Calculated properties

r2SCAN meta-GGA predicts that a (210) slab of Ni₅Ti₄Sb₅ (space group I4̄, #82) (slab: large) has an adsorption energy of N by r2SCAN of -1.83 eV.